Simulation summary

Crystal; Symmetry; Method; Result
HfSe3; P21/m; rev-vdW-DF2; "cell volume V 190.4 Å³; number of atoms in the cell 8"
MoPbBa₂O₆; P2₁/c; r2SCAN+rVV10; "cell volume V 318.0 Å³; number of atoms in the cell 20"
Ag₂Mg₃S₄; P-43m; GGA-PBEsol; "cell volume V (Z = 1) 195.9 Å³; volume per atom 21.76 Å³"
HfZrO₄; P4/mmm; r²SCAN; "cell volume V 65.30 Å³; number of formula units Z 1"
AuLaSb; Cm; r2SCAN+rVV10; cell volume V (12 atoms) 325.2 Å³
HfTi7N8; P2/m; PET-OMAD-S (machine-learned potential); "cell volume V (16 atoms) 152.9 Å³; volume per atom 9.559 Å³"
USb₂O₆; C2/m; r2SCAN+U+rVV10; cell volume V (Z = 2) 264.1 Å³
ordered CdS₀.₂Te₀.₈; Imm2; LDA; cell volume V (20 atoms) 629.8 Å³